{"compound": "WTeO6", "space_group": "Cmmm", "method": "TPSS", "CBM effective mass [m_0]": 0.39}
{"compound": "RbTl3In2Br6", "space_group": "C2/m", "method": "r2SCAN+rVV10", "CBM effective mass [m_0]": 0.42}